Calculated properties

At the r2SCAN+rVV10 level, PdGeO4 [#12] (at a temperature of 300 K) shows a median group velocity of heat-carrying phonons along the direction of highest thermal conductivity of 4.1 km s⁻¹ and a median τ of heat-carrying phonons along the κ_max direction of 20 ps.

At the HSE06 level, MnP-type WP [#62] (-2% axial strain in the [100] direction) shows a mean density of states in a window of roughly ±0.2 eV centred on EF of 0.302 states/eV per atom.

At the r2SCAN level, SrMgAu2 [Pnma] shows an atomic volume of 24.6 A^3/atom.

According to r2SCAN, PtFe4Zr [#216] has a net magnetic moment μ of 1.63 μ_B/atom.

At the optPBE-vdW level, PtCu2 [I4/mmm] shows an atomic volume of 13.4 A^3/atom.

According to r2SCAN, TiAg2BaO4 [#23] has an electric field gradient Vzz at Ti of 2.20 ×10²¹ V/m², an EFG asymmetry parameter η at the Ti site of 0.54, a modulus of the titanium nuclear quadrupole coupling e²Qq/h of 13.1 MHz, a highest Ti NQR frequency of 2.73 MHz, an electric field gradient Vzz at O of 4.14 ×10²¹ V/m² and an EFG asymmetry parameter η at the O site of 0.27.

At the r2SCAN+rVV10 with HSE06 band edges level, the rhombohedral RbTmS2(0001)/orthorhombic Gd3GaO6(110) heterojunction (remark: 4f levels left out) shows a valence band offset of RbTmS2 with respect to Gd3GaO6 of 2.76 eV and a conduction band offset of RbTmS2 with respect to Gd3GaO6 of 0.617 eV.

At the HSE06 + spin-orbit coupling level, electrons in HgNH2Cl [#51] shows a maximum power factor divided by relaxation time at room temperature of 3.3 ×10¹⁰ W/(m K² s), a maximum power factor divided by relaxation time at 600 K of 9.2 ×10¹⁰ W/(m K² s) and a maximum power factor divided by relaxation time at 900 K of 16 ×10¹⁰ W/(m K² s).

According to r2SCAN, NbP [#109] has an elastic compliance sum S11 + S12 at 0 K of 2.64 1/TPa, a compliance coefficient S13 (0 K) of -1.18 1/TPa and a compliance coefficient S33 (0 K) of 4.68 1/TPa.

At the r2SCAN level, Ti2W [I4/mmm] (-3% biaxial strain in the (001) plane) (remark: without LO-TO splitting) shows a top zone-centre optical mode of 275 cm⁻¹.

According to r2SCAN, dilute O replacing N in Ti4AlN3 MAX phase (remark: with a chemical potential of -3.5 eV for the replaced atom) has a solution energy relative to the elemental solute of -5.07 eV.

At the r2SCAN+rVV10 level, NbOF3 [P-1] shows an average Nb Bader charge of 3.03 e, an average O Bader charge of -1.09 e and an average F Bader charge of -0.65 e.

At the r2SCAN+rVV10 with HSE06 band edges level, Si on Al's site in InAlAs2 [R3m] (in the growth that favours it most) shows a defect formation energy at the valence band maximum (q = +1) of -0.13 eV, a defect formation energy at the valence band maximum (q = 0) of 1.25 eV and a defect formation energy at the valence band maximum (q = -1) of 2.96 eV.

At the PBEsol+DMFT level, TiTaC [#8] shows a largest local d moment surviving at long times in the paramagnet of 0.128 μ_B, an instantaneous d-shell moment (maximum over sites) of 1.563 μ_B and a ratio of the quasiparticle effective mass to the band mass of 1.091.

At the r2SCAN level, SrPt2Zn2 [I4/mmm] shows a calculated energy gap of 0.00 eV.

At the r2SCAN+rVV10 level, C16H9N3O2S2 [#4] shows an electron effective mass me* at 5° to [101] of 4.6 m₀, a conduction-band effective mass along b of 6.0 m₀ and an electron effective mass me* at 14° to [10−1] of 22 m₀.

According to r2SCAN, a (100)-oriented surface of Zr3Ge [#86] (outermost layer Zr, subsurface Ge and Zr) has a half the trace of the surface stress tensor (tensile positive) of 1.3 N/m.

At the r2SCAN level, La4O3N [#221] shows an interband imaginary permittivity ε″ at 0.5 eV of 15, an interband imaginary permittivity ε″ at 0.75 eV of 3.3, an interband imaginary permittivity ε″ at 1 eV of 1.1, an interband imaginary permittivity ε″ at 1.25 eV of 0.48, an interband imaginary permittivity ε″ at 1.5 eV of 0.29 and an interband imaginary permittivity ε″ at 2 eV of 1.1.

According to r2SCAN+rVV10, HgCuAgGeSe4 [#82] has an atomic volume of 24.4 A^3/atom.

According to HSE06, Al2Ga2AsSb3 [#156] has a formation energy from the elements of -0.28 eV per atom.

According to PBEsol+SOC, UGeO4 [#141] (remark: doubtful) has a mean density of states in a window of roughly ±0.4 eV centred on EF of 0.814 states/eV per atom.

According to MS-PBEl, PtRhMo2 [#47] (remark: doubtful: it includes the strain energy of another functional's geometry) has a formation energy from the elements of -0.30 eV per atom.

At the r2SCAN level, Ga2Ru2La [#139] shows an electric field gradient Vzz at La of 8.35 ×10²¹ V/m², an EFG asymmetry parameter η at the La site of 0.00, a modulus of the lanthanum nuclear quadrupole coupling e²Qq/h of 41.6 MHz, a highest La NQR frequency of 8.92 MHz, an electric field gradient Vzz at Ru of 9.17 ×10²¹ V/m² and an EFG asymmetry parameter η at the Ru site of 0.00.

At the r2SCAN level, a (10-17)-oriented surface of W2ZnLa2Ba2O12 [#148] (outermost layer O, subsurface O, O and O) shows a change in distance of the outermost O atoms from the slab midplane on relaxation of 0.15 Å.